Calculated properties

- InGaO3(10-12) (P6_3/mmc) on a Ba3As14(001) (P2_1/c) substrate: r2SCAN+rVV10 ideal work of separation 0.724 J/m^2, minimum atom–atom distance between film and substrate 1.82 angstrom, interface dipole Δ 0.271 eV
- SrMnO3(100) (Pm-3m) on a FeP2(101) (Pnnm) substrate: r2SCAN+rVV10 ideal work of separation 2.78 J/m^2, minimum atom–atom distance between film and substrate 1.63 angstrom, interface dipole Δ 1.00 eV
- PdCu3(110) (Pm-3m) on a RbYS2(10-14) (R-3m) substrate: r2SCAN+rVV10 (remark: this method failed a lab check: work of separation) ideal work of separation 1.20 J/m^2
- Ag(100) (Fm-3m) on a K3OI(100) (Pm-3m) substrate: r2SCAN+rVV10 (remark: this method failed a lab check: work of separation) ideal work of separation 0.802 J/m^2
- Cu(100) (Fm-3m) on a Cd2GeAs4(100) (Pnma) substrate, coincidence cell 3: r2SCAN+rVV10 (remark: this method failed a lab check: work of separation) ideal work of separation 1.76 J/m^2
- C2/c SrAl4O7(001) on I-42d CuInTe2(110): r2SCAN+rVV10 ideal work of separation 0.65 J/m^2, minimum atom–atom distance between film and substrate 2.12 angstrom, interface dipole Δ 0.00 eV
- Fe(100) (Im-3m) on a TiC(100) (Fm-3m) substrate: r2SCAN+rVV10 ideal work of separation 3.14 J/m^2, minimum atom–atom distance between film and substrate 2.01 angstrom, work function of the film minus that of the substrate -0.58 eV
- P63/mmc Ru(0001) on R-3c PrAlO3(0001): r2SCAN+rVV10 (remark: this method failed a lab check: work of separation) ideal work of separation 1.16 J/m^2
- Ti(0001) (P6_3/mmc) on a BN(0001) (P6_3/mmc) substrate: r2SCAN+rVV10 (remark: this method failed a lab check: work of separation) ideal work of separation 1.01 J/m^2
- AgInS2(101) (I-42d) on an InP(110) (F-43m) substrate: r2SCAN+rVV10 ideal work of separation 0.797 J/m^2, minimum atom–atom distance between film and substrate 2.14 angstrom, interface dipole Δ 0.519 eV
- Ni(100) (Fm-3m) on a TaC(100) (Fm-3m) substrate: r2SCAN+rVV10 ideal work of separation 3.49 J/m^2, minimum atom–atom distance between film and substrate 1.93 angstrom, work function of the film minus that of the substrate 1.42 eV
- LaAlO3(110) (Pm-3m) on a BiO2(100) (C2/c) substrate: r2SCAN+rVV10 ideal work of separation 0.765 J/m^2, minimum atom–atom distance between film and substrate 2.33 angstrom, interface dipole Δ 1.54 eV
- ZrO2(100) (Pca2_1) on a K3OI(100) (Pm-3m) substrate: r2SCAN+rVV10 ideal work of separation 2.01 J/m^2, minimum atom–atom distance between film and substrate 2.04 angstrom, interface dipole Δ 4.13 eV
- SrHCl(101) (P4/nmm) on a TaON(111) (P2_1/c) substrate: r2SCAN+rVV10 ideal work of separation 0.810 J/m^2, minimum atom–atom distance between film and substrate 1.90 angstrom, interface dipole Δ -0.162 eV
- TmAu(100) (Pm-3m) on a BaCu2O2(001) (I4_1/amd) substrate: r2SCAN+rVV10 (remark: this method failed a lab check: work of separation) ideal work of separation 3.05 J/m^2
- P-6m2 NbN(10-10) on R3c LiTaO3(11-20): r2SCAN+rVV10 (remark: this method failed a lab check: work of separation) ideal work of separation 1.91 J/m^2
- CeO2(110) (Fm-3m) on a Sb2S3(100) (Pnma) substrate: r2SCAN+rVV10 ideal work of separation 0.445 J/m^2, minimum atom–atom distance between film and substrate 2.27 angstrom, interface dipole Δ -1.39 eV
- BN(0001) (P6_3/mmc) on a CaF2(111) (Fm-3m) substrate: r2SCAN+rVV10 ideal work of separation 0.281 J/m^2, minimum atom–atom distance between film and substrate 2.93 angstrom, interface dipole Δ -0.247 eV
- Ni3Si(111) (Pm-3m) on a MoSe2(0001) (P6_3/mmc) substrate, coincidence cell 2: r2SCAN+rVV10 (remark: this method failed a lab check: work of separation) ideal work of separation 1.06 J/m^2
- Au(001)/La2O3(0001): r2SCAN+rVV10 (remark: this method failed a lab check: a work of adhesion's change between two substrates) ideal work of separation 0.84 J/m^2, effective work of adhesion min(W_sep, 2γ_metal) 0.84 J/m^2, equilibrium wetting angle θ_eq 113 degrees
- 4H SiC(11-20) on a Nb2O5(100) (C2/c) substrate: r2SCAN+rVV10 ideal work of separation 2.57 J/m^2, minimum atom–atom distance between film and substrate 1.67 angstrom, interface dipole Δ -0.162 eV
- ScAl3(100) (Pm-3m) on a Mg2NF(001) (I4_1/amd) substrate: r2SCAN+rVV10 (remark: this method failed a lab check: work of separation) ideal work of separation 1.95 J/m^2
- MgF2(100) (P4_2/mnm) on a MgTa2O6(100) (P4_2/mnm) substrate: r2SCAN+rVV10 ideal work of separation 2.23 J/m^2, minimum atom–atom distance between film and substrate 1.99 angstrom, interface dipole Δ 0.154 eV
- Ti3Al(0001) (P6_3/mmc) on a ScRh3(111) (Pm-3m) substrate: r2SCAN+rVV10 ideal work of separation 5.27 J/m^2, minimum atom–atom distance between film and substrate 2.49 angstrom, work function of the film minus that of the substrate 0.13 eV
- MoSe2(0001) (P6_3/mmc) on a PbSe(111) (Fm-3m) substrate: r2SCAN+rVV10 ideal work of separation 0.27 J/m^2, minimum atom–atom distance between film and substrate 3.31 angstrom, interface dipole Δ 0.17 eV
- MgAg(110) (Pm-3m) on a Nb2O5(001) (C2/c) substrate: r2SCAN+rVV10 (remark: this method failed a lab check: work of separation) ideal work of separation 1.04 J/m^2
- SrCl2(111) (Fm-3m) on a MgMoN2(0001) (P6_3/mmc) substrate: r2SCAN+rVV10 ideal work of separation 0.424 J/m^2, minimum atom–atom distance between film and substrate 2.51 angstrom, interface dipole Δ -0.650 eV
- Ti3B4(001) (Immm) on a Mg(10-10) (P6_3/mmc) substrate: r2SCAN+rVV10 ideal work of separation 1.81 J/m^2, minimum atom–atom distance between film and substrate 2.75 angstrom, work function of the film minus that of the substrate 0.241 eV
- Mo(110) (Im-3m) on a LaSn3(110) (Pm-3m) substrate: r2SCAN+rVV10 ideal work of separation 2.71 J/m^2, minimum atom–atom distance between film and substrate 2.70 angstrom, work function of the film minus that of the substrate 0.304 eV
- Nb3Au(100) (Pm-3n) on a Pt2Si3(10-10) (P6_3/mmc) substrate: r2SCAN+rVV10 ideal work of separation 3.78 J/m^2, minimum atom–atom distance between film and substrate 2.39 angstrom, work function of the film minus that of the substrate -1.04 eV
- NiB(111) (Cmcm) on a GaP(110) (F-43m) substrate: r2SCAN+rVV10 (remark: this method failed a lab check: work of separation) ideal work of separation 1.41 J/m^2
- KHoS2(0001) (R-3m) on an AgAlSe2(101) (I-42d) substrate: r2SCAN+rVV10 ideal work of separation 0.207 J/m^2, minimum atom–atom distance between film and substrate 3.20 angstrom, interface dipole Δ -2.09 eV